DFT results

crystal; symmetry; method; remark; result
BaSr2Al2P4; C2/m; r2SCAN+rVV10; -; stiffness coefficient c46 1.1 GPa
Al2IrO6; P42/mnm; DFT (r2SCAN); -; "stiffness coefficient c11 341 GPa; stiffness coefficient c12 217 GPa; stiffness coefficient c13 154 GPa; stiffness coefficient c33 470 GPa; stiffness coefficient c44 135 GPa; stiffness coefficient c66 219 GPa"
RbLuP2O7; P21/c; DFT (r2SCAN); -; "stiffness coefficient c11 53.2 GPa; stiffness coefficient c12 23.3 GPa; stiffness coefficient c13 19.5 GPa; stiffness coefficient c22 90.8 GPa; stiffness coefficient c23 18.5 GPa; stiffness coefficient c33 106 GPa"
La4N2Te2Se; C2/m; r2SCAN+rVV10; -; "stiffness coefficient c11 94.5 GPa; stiffness coefficient c12 29.8 GPa; stiffness coefficient c13 24.7 GPa; stiffness coefficient c22 104 GPa; stiffness coefficient c23 35.4 GPa; stiffness coefficient c33 97.5 GPa"
NbNi2S3; P21/m; r2SCAN+rVV10; -; "stiffness coefficient c11 50.7 GPa; stiffness coefficient c12 29.1 GPa; stiffness coefficient c13 39.5 GPa; stiffness coefficient c22 145 GPa; stiffness coefficient c23 55.3 GPa; stiffness coefficient c33 121 GPa"
Ag7BiSe6; R3; DFT (r2SCAN); elastically unstable; stiffness coefficient c15 0.8 GPa
Rh4Zn; I4/m; DFT (r2SCAN); -; "stiffness coefficient c11 360 GPa; stiffness coefficient c12 175 GPa; stiffness coefficient c13 192 GPa; stiffness coefficient c33 341 GPa; stiffness coefficient c44 146 GPa; stiffness coefficient c66 135 GPa"
Cs2SrThSe4; P2/m; r2SCAN+rVV10; -; "stiffness coefficient c11 58.4 GPa; stiffness coefficient c12 17.9 GPa; stiffness coefficient c13 21.5 GPa; stiffness coefficient c22 64.0 GPa; stiffness coefficient c23 22.3 GPa; stiffness coefficient c33 61.6 GPa"
SrSn2; R-3m; DFT (r2SCAN); -; "stiffness coefficient c11 72.3 GPa; stiffness coefficient c12 20.8 GPa; stiffness coefficient c13 19.2 GPa; stiffness coefficient c33 80.2 GPa; stiffness coefficient c44 29.0 GPa; stiffness coefficient c14 4.0 GPa"
VWNi6; Pmm2; DFT (r2SCAN); -; "stiffness coefficient c44 99.4 GPa; stiffness coefficient c55 82.5 GPa; stiffness coefficient c66 61.0 GPa"
CaAg2ZnF8; P-1; DFT (r2SCAN); -; "stiffness coefficient c44 18.1 GPa; stiffness coefficient c55 21.4 GPa; stiffness coefficient c66 59.8 GPa; stiffness coefficient c14 5.7 GPa; stiffness coefficient c15 -14.0 GPa; stiffness coefficient c16 -6.5 GPa"
CaYMo2O8; I-4; r2SCAN+U and HSE06; -; stiffness coefficient c16 28.8 GPa
Zr2GaGe; P21/m; DFT (r2SCAN); -; "stiffness coefficient c11 272 GPa; stiffness coefficient c12 57.1 GPa; stiffness coefficient c13 75.9 GPa; stiffness coefficient c22 235 GPa; stiffness coefficient c23 93.9 GPa; stiffness coefficient c33 203 GPa"
IrBiP; P21/c; DFT (r2SCAN); -; stiffness coefficient c46 -25.4 GPa
K2Cr3Cl2F6; P21/c; r2SCAN+U; -; "stiffness coefficient c11 51.9 GPa; stiffness coefficient c12 28.6 GPa; stiffness coefficient c13 39.0 GPa; stiffness coefficient c22 65.9 GPa; stiffness coefficient c23 26.4 GPa; stiffness coefficient c33 68.0 GPa"
Mn7(PO4)6; P-1; r2SCAN+U; -; "stiffness coefficient c11 213 GPa; stiffness coefficient c12 81.3 GPa; stiffness coefficient c13 69.3 GPa; stiffness coefficient c22 123 GPa; stiffness coefficient c23 64.2 GPa; stiffness coefficient c33 122 GPa"
PbV2(P2O7)2; P-1; r2SCAN+U; -; "stiffness coefficient c11 151 GPa; stiffness coefficient c12 54.7 GPa; stiffness coefficient c13 50.5 GPa; stiffness coefficient c22 188 GPa; stiffness coefficient c23 57.6 GPa; stiffness coefficient c33 121 GPa"
Mg5In2Sn2; C2/m; DFT (r2SCAN); -; stiffness coefficient c46 -1.0 GPa
KH2PO4; P-1; DFT (r2SCAN); -; "stiffness coefficient c45 -0.8 GPa; stiffness coefficient c46 -1.2 GPa; stiffness coefficient c56 -0.1 GPa"
Cu2Cr3NbS8; P2221; DFT (r2SCAN); -; "stiffness coefficient c11 152 GPa; stiffness coefficient c12 73.4 GPa; stiffness coefficient c13 64.7 GPa; stiffness coefficient c22 141 GPa; stiffness coefficient c23 64.0 GPa; stiffness coefficient c33 139 GPa"
MnAuTe4; P2/m; r2SCAN+rVV10; -; stiffness coefficient c46 -10.5 GPa
C12H21NO4; P1; r2SCAN+rVV10; -; "stiffness coefficient c44 5.0 GPa; stiffness coefficient c55 6.7 GPa; stiffness coefficient c66 7.5 GPa; stiffness coefficient c14 -0.1 GPa; stiffness coefficient c15 0.8 GPa; stiffness coefficient c16 -3.4 GPa"
Sc4GeAsS2; P2/m; DFT (r2SCAN); -; stiffness coefficient c46 14.4 GPa
Y6ScIn2; C2/m; DFT (r2SCAN); -; stiffness coefficient c46 1.1 GPa